First-principles data

HSE06 run on Sr2Pd3 [Cmce], (110) surface, 7.2 Å film (remark: doubtful: it includes the strain energy of another functional's geometry) finished: surface energy = 0.9 J/m2
MS2 run on infinite-layer LaNiO₂ (remark: in its own antiferromagnetic order) finished: net magnetic moment = 0.0 μB/atom
r2SCAN run on rhombohedral KCdAsO₄ [R-3] finished: field gradient Vzz (As) = -6.18 ×10²¹ V/m², field gradient's asymmetry (As) = 0.00, quadrupole coupling size (As) = 46.5 MHz, highest NQR line (As) = 23.2 MHz
r²SCAN shifted to the HSE06 gap run on triclinic RbCl₂F₇ [P-1] finished: onset of direct absorption at 1 per μm = 4.96 eV, theoretical onset above band gap = 0.12 eV, direct absorption at 589 nm = 0.00 per μm, efficiency of an ideal solar cell 0.5 μm thick by direct absorption = 0.0 %
PBEsol run on monoclinic Ir₃PtPd₃Al [C2/c] finished: bulk modulus = 269 GPa
r²SCAN+rVV10 with HSE06 band edges run on orthorhombic SrCa₂Te₃ [Immm], Li on the Sr site (Li_Sr), in the growth that favours it most (remark: further charges may be stable) finished: formation energy with Fermi level in mid gap = 0.02 eV
r²SCAN + SOC run on tetragonal MnCu₄Au₅ [P4/mmm] finished: magnetic anisotropy constant = -0.85 MJ/m³, magnetic anisotropy energy = -0.79 meV per magnetic atom, spin magnetisation = 0.33 T
PBE0 run on zircon (ZrSiO₄), La on the Zr site (La_Zr) finished: transition level above valence band (+1/0) = 0.52 eV, transition level above valence band (0/-1) = 0.86 eV